Mn₅Se₈ (space group P3̄m1) / DFT (r2SCAN) / formation energy relative to the convex hull: 25 meV per atom / atomization energy per atom: 3.53 eV/atom / DOS(E_F): 0.33 per eV per atom / Sommerfeld parameter γ from the bare DOS at E_F: 10.1 mJ/(mol K²) / ρ: 5.34 g cm⁻³
SrAgTe₂S₄ (space group I4̄2m) / DFT (r2SCAN) / formation energy relative to the convex hull: 107 meV per atom / atomization energy per atom: 3.18 eV/atom / DOS(E_F): 0.23 per eV per atom / Sommerfeld parameter γ from the bare DOS at E_F: 4.32 mJ/(mol K²) / ρ: 4.94 g cm⁻³ / SOC-corrected formation energy: -0.550 eV/atom
CaMgPd2Al2 (space group P-3m1) / DFT (r2SCAN) / formation energy relative to the convex hull: 62 meV per atom / atomization energy per atom: 3.87 eV/atom / DOS(E_F): 0.41 per eV per atom / Sommerfeld parameter γ from the bare DOS at E_F: 5.76 mJ/(mol K²) / ρ: 4.71 g cm⁻³
TaZnAl (space group Imma) / DFT (r2SCAN) / formation energy relative to the convex hull: 10 meV per atom / atomization energy per atom: 4.67 eV/atom / DOS(E_F): 0.10 per eV per atom / Sommerfeld parameter γ from the bare DOS at E_F: 0.66 mJ/(mol K²) / ρ: 10.13 g cm⁻³ / SOC-corrected formation energy: -0.334 eV/atom
Ta₅AlSi₂ (space group I4/mcm) / DFT (r2SCAN) / formation energy relative to the convex hull: 0.0 meV per atom / atomization energy per atom: 7.18 eV/atom / DOS(E_F): 0.20 per eV per atom / Sommerfeld parameter γ from the bare DOS at E_F: 3.84 mJ/(mol K²) / ρ: 12.66 g cm⁻³ / SOC-corrected formation energy: -0.601 eV/atom
Tl3CaPu2Te6 (space group C2/m) / r2SCAN+rVV10 / formation energy relative to the convex hull: 18 meV per atom / atomization energy per atom: 3.69 eV/atom / DOS(E_F): 0.35 per eV per atom / Sommerfeld parameter γ from the bare DOS at E_F: 9.8 mJ/(mol K²) / ρ: 7.55 g cm⁻³ / SOC-corrected formation energy: -1.013 eV/atom
Ti4TaPt5 (space group P4/mmm) / DFT (r2SCAN) / formation energy relative to the convex hull: 14 meV per atom / atomization energy per atom: 6.44 eV/atom / DOS(E_F): 0.56 per eV per atom / Sommerfeld parameter γ from the bare DOS at E_F: 13.2 mJ/(mol K²) / ρ: 14.42 g cm⁻³ / SOC-corrected formation energy: -0.922 eV/atom
CaScZn4 (space group F-43m) / DFT (r2SCAN) / formation energy relative to the convex hull: 62 meV per atom / atomization energy per atom: 2.30 eV/atom / DOS(E_F): 0.45 per eV per atom / Sommerfeld parameter γ from the bare DOS at E_F: 6.30 mJ/(mol K²) / ρ: 5.37 g cm⁻³
Y₅ZrZn₆ (space group Cmmm) / DFT (r2SCAN) / formation energy relative to the convex hull: 25 meV per atom / atomization energy per atom: 3.28 eV/atom / DOS(E_F): 0.70 per eV per atom / Sommerfeld parameter γ from the bare DOS at E_F: 19.9 mJ/(mol K²) / ρ: 5.88 g cm⁻³
Zr3NiIr2ZnIn2 (space group Amm2) / DFT (r2SCAN) / formation energy relative to the convex hull: 2 meV per atom / atomization energy per atom: 5.38 eV/atom / DOS(E_F): 0.63 per eV per atom / Sommerfeld parameter γ from the bare DOS at E_F: 13.32 mJ/(mol K²) / ρ: 10.47 g cm⁻³ / SOC-corrected formation energy: -0.690 eV/atom
RaLaBr₄ (space group C2/c) / r2SCAN+rVV10 / formation energy relative to the convex hull: 1 meV per atom / atomization energy per atom: 4.26 eV/atom / DOS(E_F): 0.09 per eV per atom / Sommerfeld parameter γ from the bare DOS at E_F: 1.26 mJ/(mol K²) / ρ: 5.44 g cm⁻³ / SOC-corrected formation energy: -2.288 eV/atom
Na₃Pu₃SbSe₈ (space group R3̄m) / r2SCAN+rVV10 / formation energy relative to the convex hull: 22 meV per atom / atomization energy per atom: 4.04 eV/atom / DOS(E_F): 0.72 per eV per atom / Sommerfeld parameter γ from the bare DOS at E_F: 25.6 mJ/(mol K²) / ρ: 6.29 g cm⁻³ / SOC-corrected formation energy: -1.444 eV/atom